Formula; Space group; System; Method; Remark; Polaron binding energy [eV]
BiCuOSe; #129; self-trapped electron; r²SCAN; no self-trapped carrier was found; 0.00
ullmannite-type BiIrS; -; self-trapped electron; r²SCAN; no self-trapped carrier was found; 0.00